According to DFT-PBEsol, MgSrBaS$_{2}$I$_{2}$ (Cmcm) has a unit cell volume (28 atoms) of 831.0 Å³ and a volume per atom of 29.68 Å³.
According to hybrid DFT (HSE06), aluminium sulphide (Al$_{2}$S$_{3}$) (Cm) has a cell volume V of 220.1 Å³ and a number of atoms in the cell of 10.